Simulation summary

crystal  space group  system  method  remark  result
a-SiO$_{2}$–P$_{2}$O$_{5}$–La$_{2}$O$_{3}$ (87.6 mol% SiO$_{2}$, 6.7 mol% P$_{2}$O$_{5}$, 5.6 mol% La$_{2}$O$_{3}$)  -  -  r2SCAN+rVV10  a learned potential made the glass; this method failed its lab check; its conductivities tend to be low  harmonic Allen-Feldman heat conductivity at room temperature 0.747 W/m-K; D$_{th}$ at room temperature 0.439 mm²/s
monoclinic Fr$_{2}$SnTeS$_{2}$  C2/m  -  r2SCAN+rVV10  -  average volume per atom 40.5 Å³/atom
HgBeSe2  I-42d  interstitial Hg, in the growth that favours it most  r2SCAN with HSE06 band edges  further charges may be stable  E$_{form}$ at the VBM (q = +2) 0.11 eV; E$_{form}$ at the VBM (q = 0) 3.13 eV; E$_{form}$ at the VBM (q = -1) 5.30 eV; E$_{form}$ at the VBM (q = -2) 7.34 eV
monoclinic cerium plutonium bromide CePuBr$_{6}$  C2/m  -  r2SCAN+rVV10  -  convex hull distance ΔE$_{hull}$ 81 meV atom⁻¹; E$_{coh}$ 4.10 eV/atom; crystal density 4.97 g/cc; formation energy E$_{f}$ calculated with spin–orbit coupling (SOC) -1.965 eV/atom
hexagonal YNi$_{2}$Ga intermetallic  P6$_{3}$/mmc  -  DFT (r2SCAN)  -  elastic tensor component C$_{11}$ 207 GPa; elastic tensor component C$_{12}$ 95.3 GPa; elastic tensor component C$_{13}$ 56.0 GPa; elastic tensor component C$_{33}$ 127 GPa; elastic tensor component C$_{44}$ 35.0 GPa
orthorhombic Cs$_{2}$Zn$_{3}$GeP$_{4}$  C222  -  r2SCAN + SOC  -  magnitude of the valence-band spin splitting 0.00 meV; spin-orbit-induced spin splitting in the conduction band 0.00 meV
CaPt2O6  P-31m  -  DFT (r2SCAN)  -  optical reflectivity R at 450 nm 18 %; optical reflectivity R at 550 nm 19 %; optical reflectivity R at 633 nm 13 %; optical reflectivity R at 650 nm 13 %
orthorhombic BeB$_{2}$O$_{4}$  Pna2$_{1}$  -  DFT (r2SCAN)  -  calculated E$_{g}$ (direct) 8.88 eV
orthorhombic V$_{4}$Mn$_{3}$Ga intermetallic  Pmmm  -  DFT (r2SCAN)  -  G 78.5 GPa; tensile modulus 185 GPa; Poisson's ratio σ 0.18; crystal density 6.63 g/cc; bulk modulus of elasticity 96.5 GPa; A$_{U}$ 0.30
NaAg2HfF8  P2/m  -  hybrid DFT (HSE06)  -  magnitude of the largest Ag magnetic moment within atomic spheres 0.31 μB; magnitude of the largest F magnetic moment within atomic spheres 0.15 μB
AcScZn2Al2  P-3m1  -  DFT (r2SCAN)  -  ε$_{1}$ at 633 nm 1.6; imaginary part of the dielectric function at 633 nm 22
Sb4Se3  R-3m  electrons  r2SCAN + SOC  The undoped crystal's own electrons and holes change the coefficient by 10 μV/K or more up to 10²⁰ per cm³ at 300 K, up to 10²⁰ at 600 K and up to 10²⁰ at 900 K, and the second set's often at heavier doping and lower temperature too. Those values, of which some even have their sign reversed, hang on the overlap, and on giving electrons and holes the same relaxation time. r2SCAN can close a real gap. HSE06 gives these bands no gap  Seebeck coefficient (1e+20 cm⁻³ doping, 900 K) -22 μV K⁻¹; Seebeck coefficient (1e+21 cm⁻³ doping, 900 K) -81 μV K⁻¹